First-principles data

r2SCAN+rVV10 predicts that In2C3Te3 (space group P3m1) has a net moment per formula unit of 0.00 μB.